DFT results

Within r2SCAN+rVV10, strontium bismuth selenide (SrBiSe3) (P2_12_12_1, orthorhombic) is found to have an enthalpy of formation of -1.19 eV per atom. Within r2SCAN with independent particles and HSE06's gap, lanthanum manganese nitride (LaMnN3) (C2/m, monoclinic) is found to have a difference in optical absorption threshold between polarizations of 0.12 eV, a high-frequency dielectric constant ε∞ in the independent-particle approximation of 8.97, a maximum theoretical power conversion efficiency (PCE) of a solar absorber layer 30 nm thick of 7.2 % and a linear absorption coefficient at a wavelength of 589 nm of 0.00 per μm.